Calculated properties

- cesium osmium fluoride (CsOsF₈) [P4/nmm, tetragonal]: r2SCAN meta-GGA vib. entropy (50 K) 69 J/(mol K), vib. entropy (100 K) 127 J/(mol K), vib. entropy (200 K) 216 J/(mol K), vib. entropy (298 K) 288 J/(mol K), vib. entropy (600 K) 441 J/(mol K), vib. entropy (1000 K) 563 J/(mol K)
- intermetallic YMg₁₄Mn [Amm2, orthorhombic]: r2SCAN meta-GGA convex hull distance ΔE_hull 48 meV/atom, E_coh per atom 1.94 eV/atom, DOS at the Fermi level 0.47 per eV per atom, γ_bare 17.6 mJ/(mol K²), density 2.19 g/cc
- Ti₄SiC₂Sb [P-6m2, hexagonal]: r2SCAN meta-GGA convex hull distance ΔE_hull 49 meV/atom, E_coh per atom 5.94 eV/atom, DOS at the Fermi level 0.47 per eV per atom, γ_bare 8.88 mJ/(mol K²), density 5.46 g/cc, ΔE_f with SOC -0.790 eV/atom
- intermetallic Mo₆Ni₇ [R-3m, rhombohedral]: PBEsol+DMFT electronic specific heat coefficient 54.52 mJ/(mol K²)
- intermetallic CoPd [P4/nmm, tetragonal]: PBEsol+DMFT electronic specific heat coefficient 63.08 mJ/(mol K²)
- intermetallic Mg₂NiPdGa₄ [Amm2, orthorhombic]: r2SCAN meta-GGA convex hull distance ΔE_hull 9 meV/atom, E_coh per atom 3.35 eV/atom, DOS at the Fermi level 0.31 per eV per atom, γ_bare 5.76 mJ/(mol K²), density 6.35 g/cc
- MoSi₃C₄ [Cm, monoclinic]: PBEsol+DMFT electronic specific heat coefficient 8.776 mJ/(mol K²)
- Ti5MoMn6 [Immm], (001) surface, 12.5 Å film: PBEsol+DMFT electronic specific heat coefficient 54.08 mJ/(mol K²)
- intermetallic Ni₃Au₅ [Cmmm, orthorhombic]: r2SCAN meta-GGA convex hull distance ΔE_hull 129 meV/atom, E_coh per atom 3.76 eV/atom, DOS at the Fermi level 0.67 per eV per atom, γ_bare 12.64 mJ/(mol K²), density 16.05 g/cc, ΔE_f with SOC 0.107 eV/atom
- intermetallic Ni₄GaAl₃ [P4/mmm, tetragonal]: r2SCAN meta-GGA convex hull distance ΔE_hull 8 meV/atom, E_coh per atom 4.63 eV/atom, DOS at the Fermi level 0.40 per eV per atom, γ_bare 7.52 mJ/(mol K²), density 6.79 g/cc
- Zr6NbZn5 [Immm]: r2SCAN meta-GGA convex hull distance ΔE_hull 24 meV/atom, E_coh per atom 4.24 eV/atom, DOS at the Fermi level 0.88 per eV per atom, γ_bare 24.8 mJ/(mol K²), density 7.13 g/cc
- La₅Ge₂Te₂ [Cmce, orthorhombic]: r2SCAN+rVV10 convex hull distance ΔE_hull 58 meV/atom, E_coh per atom 5.11 eV/atom, DOS at the Fermi level 0.82 per eV per atom, γ_bare 17.46 mJ/(mol K²), density 6.53 g/cc, ΔE_f with SOC -1.300 eV/atom
- yttrium iron carbide (Y₂FeC) [Immm, orthorhombic], +1% biaxial strain parallel to (001), zero out-of-plane strain: PBEsol+DMFT electronic specific heat coefficient 14.712 mJ/(mol K²)
- Dy₆SbO₁₂ [R-3, rhombohedral]: r2SCAN meta-GGA convex hull distance ΔE_hull 22 meV/atom, DOS at the Fermi level 0.41 per eV per atom, γ_bare 18.2 mJ/(mol K²), density 8.34 g/cc, net non-4f magnetic moment 1 μB per formula unit
- titanium iridium cobalt silicide (TiIrCoSi) [F-43m, cubic], (110) face, d_slab = 8.3 Å: PBEsol+DMFT (remark: not the ground state) electronic specific heat coefficient 17.028 mJ/(mol K²)
- LiThBr4 [P2/m]: r2SCAN+rVV10 convex hull distance ΔE_hull 67 meV/atom, E_coh per atom 4.07 eV/atom, DOS at the Fermi level 0.12 per eV per atom, γ_bare 1.68 mJ/(mol K²), density 5.18 g/cc, ΔE_f with SOC -1.747 eV/atom
- AgMn4Se8 [F-43m]: r2SCAN meta-GGA convex hull distance ΔE_hull 14 meV/atom, E_coh per atom 3.39 eV/atom, DOS at the Fermi level 0.40 per eV per atom, γ_bare 12.1 mJ/(mol K²), density 5.47 g/cc
- La2ScRh4Sn3 [P-4m2]: r2SCAN meta-GGA convex hull distance ΔE_hull 78 meV/atom, E_coh per atom 5.20 eV/atom, DOS at the Fermi level 0.67 per eV per atom, γ_bare 15.9 mJ/(mol K²), density 8.33 g/cc, ΔE_f with SOC -0.860 eV/atom
- rhombohedral perovskite LaCuO₃: PBEsol+DMFT electronic specific heat coefficient 3.685 mJ/(mol K²)
- intermetallic La₆RhIrIn₂ [R-3, rhombohedral]: r2SCAN meta-GGA convex hull distance ΔE_hull 65 meV/atom, E_coh per atom 4.70 eV/atom, DOS at the Fermi level 0.83 per eV per atom, γ_bare 19.7 mJ/(mol K²), density 6.77 g/cc, ΔE_f with SOC -0.596 eV/atom
- SrCuBr4 [I4/mcm]: PBEsol+DMFT electronic specific heat coefficient 11.202 mJ/(mol K²)
- intermetallic YZr₂Ga₂ [P4/mbm, tetragonal]: r2SCAN meta-GGA convex hull distance ΔE_hull 101 meV/atom, E_coh per atom 4.77 eV/atom, DOS at the Fermi level 0.79 per eV per atom, γ_bare 9.25 mJ/(mol K²), density 6.38 g/cc
- CoNi4Ir [P-1]: r2SCAN meta-GGA convex hull distance ΔE_hull 17 meV/atom, E_coh per atom 5.08 eV/atom, DOS at the Fermi level 0.82 per eV per atom, γ_bare 11.52 mJ/(mol K²), density 11.86 g/cc, ΔE_f with SOC -0.001 eV/atom
- europium ruthenium silicide (EuRu₂Si₂) [I4/mmm, tetragonal]: r2SCAN meta-GGA vib. entropy (50 K) 12.0 J/(mol K), vib. entropy (100 K) 42.0 J/(mol K), vib. entropy (200 K) 98.0 J/(mol K), vib. entropy (298 K) 139.5 J/(mol K), vib. entropy (600 K) 221.5 J/(mol K), vib. entropy (1000 K) 283.5 J/(mol K)